When CuNbF6 (P-31c) is calculated with r²SCAN, the unit-cell volume is 217.3 Å³ and the number of atoms in the cell is 16.
We ran HSE on trigonal NaKZnS2 (P3m1) and found that its cell volume is 122.7 Å³ and its number of atoms in the cell is 5.
When Ga7P3Sb4 (Imm2) is calculated with PET-OMat-S (machine-learned potential), the unit cell volume (Z = 2) is 723.8 Å³.
We ran r²SCAN on monoclinic Cu2SbF8 (C2/m) and found that its unit cell volume (22 atoms) is 289.1 Å³.